LuPtSi (I41md)
functional: MACE-MPA-0 (machine-learned potential)
cell volume (Z = 4): 232.4 Å³

PtCuAl2 (Cm)
functional: SevenNet-0 (machine-learned potential)
volume of the unit cell: 114.6 Å³
number of atoms in the cell: 8

w-BAs
functional: PET-OMat-S (machine-learned potential)
unit-cell volume (Z = 2): 56.02 Å³
volume per atom: 14.01 Å³

trigonal Ga2InP3 (P3m1)
functional: SevenNet-0 (machine-learned potential)
cell volume V: 135.7 Å³
number of atoms in the cell: 6

tetragonal PbIr2B2 (I4/mmm)
functional: LDA
conventional cell volume: 135.7 Å³
number of atoms in the cell: 10
volume per atom: 13.57 Å³

orthorhombic AlAuS2 (Pccm)
functional: PET-OMat-S+D3(BJ) (machine-learned potential)
cell volume V: 172.9 Å³
number of atoms in the cell: 8
volume per atom: 21.62 Å³

tetragonal AlIn5N6 (P-4m2)
functional: LDA
unit cell volume: 172.8 Å³
number of formula units Z: 1
volume per atom: 14.40 Å³

defect chalcopyrite Al2CdTe4 (I-4)
functional: PBEsol
cell volume (14 atoms): 442.0 Å³

hexagonal ZnIrU (P-62m)
functional: r²SCAN
volume of the unit cell: 168.6 Å³
number of formula units Z: 3

tetragonal CuAgBa2Te2F2 (P-4m2)
functional: LDA
unit cell volume (8 atoms): 177.7 Å³

monoclinic SnHf2O5 (P2_1/c)
functional: r²SCAN
volume of the conventional unit cell: 420.5 Å³
number of formula units Z: 4

TlNdS2 (Fd-3m)
functional: r2SCAN+rVV10
volume of the conventional unit cell: 1757 Å³
number of atoms in the cell: 64
volume per atom: 27.45 Å³